According to r2SCAN+rVV10, La2RuI2 (P-3m1, #164) has a volume of the conventional unit cell (5 atoms) of 172.7 Å³.

According to r2SCAN meta-GGA, CaZn2P2 (P-3m1) has a cell volume V of 94.95 Å³, a number of atoms in the cell of 5 and a volume per atom of 18.99 Å³.

At the r2SCAN meta-GGA level, SmPt3Zn2 (P6/mmm, #191) shows a unit cell volume (Z = 1) of 104.9 Å³.

At the PET-MAD-S 1.6 (machine-learned potential) level, RaMg2S3 (Immm, #71) shows a conventional cell volume (12 atoms) of 289.2 Å³.

At the DFT-LDA level, rock-salt tin arsenide shows a unit cell volume of 182.2 Å³ and a number of atoms in the cell of 8.

According to PET-MAD (a learned potential that was trained on r2SCAN), at its own relaxed structure and not DFT's, cubic SrTiO3 (Pm-3m) has a unit cell volume of 59.60 Å³ and a number of formula units Z of 1.

According to DFT (PBE), Sr2Fe2N3 (C2/c) has a volume of the conventional unit cell (28 atoms) of 478.0 Å³.

At the r2SCAN meta-GGA level, MnCr2TiSe6 (R3) shows a unit-cell volume (hexagonal axes, Z = 3) of 626.4 Å³.

At the r2SCAN meta-GGA level, Mg4In (Imma, #74) shows a conventional cell volume of 449.4 Å³, a number of atoms in the cell of 20 and a volume per atom of 22.47 Å³.

According to SOGGA, Sr2Zn3CdGe2Si2 (C2) has a conventional cell volume of 395.1 Å³ and a number of formula units Z of 2.

At the r2SCAN meta-GGA level, Na2Ba2Te2O9 (P6_3/mmc, #194) shows a unit-cell volume (Z = 2) of 444.6 Å³.

At the DFT (PBE) level, LaPdSn (P-62m, #189) shows a unit-cell volume of 219.1 Å³ and a number of formula units Z of 3.